{"compound": "tetragonal YZn2Ga2", "space_group": "No. 139", "method": "hybrid DFT (HSE06)", "unit cell volume (Z = 2) [Å³]": 183.1}
{"compound": "hexagonal LiInO2", "space_group": "No. 187", "method": "DFT-PBEsol", "unit-cell volume (Z = 1) [Å³]": 48.65}